Formula; Space group; Theory; Result
Zr4TiCo; P4/mcc; DFT (r2SCAN); "Zr-site Vzz 8.11 ×10²¹ V/m²; Zr-site field-gradient asymmetry parameter 0.20; magnitude of e²qQ/h at the Zr site 34.5 MHz; maximum zirconium nuclear quadrupole resonance (NQR) frequency 10.3 MHz; Ti-site Vzz -4.39 ×10²¹ V/m²; Ti-site field-gradient asymmetry parameter 0.00"
Y2ReB6; Pbam; DFT (r2SCAN); "Re-site Vzz 10.7 ×10²¹ V/m²; Re-site field-gradient asymmetry parameter 0.36; magnitude of e²qQ/h at the Re site 501 MHz; maximum rhenium nuclear quadrupole resonance (NQR) frequency 147 MHz"
Ba2AgGa4Al3; P-4m2; DFT (r2SCAN); "Ba-site Vzz -3.11 ×10²¹ V/m²; Ba-site field-gradient asymmetry parameter 0.82; magnitude of e²qQ/h at the Ba site 17.8 MHz; maximum barium nuclear quadrupole resonance (NQR) frequency 9.82 MHz; Ag-site Vzz -1.36 ×10²¹ V/m²; Ag-site field-gradient asymmetry parameter 0.00"
La2Ni3RhSb4; P-4m2; DFT (r2SCAN); "La-site Vzz -1.10 ×10²¹ V/m²; La-site field-gradient asymmetry parameter 0.98; magnitude of e²qQ/h at the La site 5.50 MHz; maximum lanthanum nuclear quadrupole resonance (NQR) frequency 1.06 MHz; Rh-site Vzz -2.14 ×10²¹ V/m²; Rh-site field-gradient asymmetry parameter 0.00"
CsBr2F7; P21/c; DFT (r2SCAN); "Cs-site Vzz 2.37 ×10²¹ V/m²; Cs-site field-gradient asymmetry parameter 0.63; magnitude of e²qQ/h at the Cs site 0.196 MHz; maximum cesium nuclear quadrupole resonance (NQR) frequency 0.040 MHz"
KTlAg2I4; I222; r2SCAN+rVV10; "Ag-site Vzz -14.9 ×10²¹ V/m²; Ag-site field-gradient asymmetry parameter 0.14; I-site Vzz 30.9 ×10²¹ V/m²; I-site field-gradient asymmetry parameter 0.43; magnitude of e²qQ/h at the I site 514 MHz; maximum iodine nuclear quadrupole resonance (NQR) frequency 149 MHz"
Mg4PtZn2; R-3m; DFT (r2SCAN); "Zn-site Vzz -0.97 ×10²¹ V/m²; Zn-site field-gradient asymmetry parameter 0.00; magnitude of e²qQ/h at the Zn site 2.86 MHz; maximum zinc nuclear quadrupole resonance (NQR) frequency 0.858 MHz"
SrAgRhF6; P312; DFT (r2SCAN); "Rh-site Vzz -0.56 ×10²¹ V/m²; Rh-site field-gradient asymmetry parameter 0.00; F-site Vzz 13.5 ×10²¹ V/m²; F-site field-gradient asymmetry parameter 0.34"
Ni5Sb(PO4)6; R3; r2SCAN+U; "Sb-site Vzz -0.47 ×10²¹ V/m²; Sb-site field-gradient asymmetry parameter 0.00; magnitude of e²qQ/h at the Sb site 6.17 MHz; maximum antimony nuclear quadrupole resonance (NQR) frequency 1.85 MHz"
C14H16CdN10O8; P-1; r2SCAN+rVV10; "Cd-site Vzz 6.98 ×10²¹ V/m²; Cd-site field-gradient asymmetry parameter 0.83"
SrZnV2O7; P21/c; DFT (r2SCAN); "Sr-site Vzz -1.45 ×10²¹ V/m²; Sr-site field-gradient asymmetry parameter 0.68; magnitude of e²qQ/h at the Sr site 10.7 MHz; maximum strontium nuclear quadrupole resonance (NQR) frequency 1.72 MHz; Zn-site Vzz -3.40 ×10²¹ V/m²; Zn-site field-gradient asymmetry parameter 0.76"
CsAg2AuS2; C2/m; r2SCAN+rVV10; "Cs-site Vzz 6.83 ×10²¹ V/m²; Cs-site field-gradient asymmetry parameter 0.43; magnitude of e²qQ/h at the Cs site 0.567 MHz; maximum cesium nuclear quadrupole resonance (NQR) frequency 0.119 MHz; Ag-site Vzz -20.7 ×10²¹ V/m²; Ag-site field-gradient asymmetry parameter 0.12"
Zr2Rh3In2; R-3m; DFT (r2SCAN); "Zr-site Vzz 10.9 ×10²¹ V/m²; Zr-site field-gradient asymmetry parameter 0.00; magnitude of e²qQ/h at the Zr site 46.5 MHz; maximum zirconium nuclear quadrupole resonance (NQR) frequency 13.9 MHz; In-site Vzz -9.28 ×10²¹ V/m²; In-site field-gradient asymmetry parameter 0.00"
Cs5BaBr6; C2/m; r2SCAN+rVV10; "Ba-site Vzz 0.75 ×10²¹ V/m²; Ba-site field-gradient asymmetry parameter 0.27; magnitude of e²qQ/h at the Ba site 4.31 MHz; maximum barium nuclear quadrupole resonance (NQR) frequency 2.18 MHz"
Y2InAl2; Cmmm; DFT (r2SCAN); "Al-site Vzz 1.29 ×10²¹ V/m²; Al-site field-gradient asymmetry parameter 0.82; magnitude of e²qQ/h at the Al site 4.56 MHz; maximum aluminum nuclear quadrupole resonance (NQR) frequency 1.24 MHz"
Pd5Te; C2/m; DFT (r2SCAN); "Te-site Vzz -5.85 ×10²¹ V/m²; Te-site field-gradient asymmetry parameter 0.58"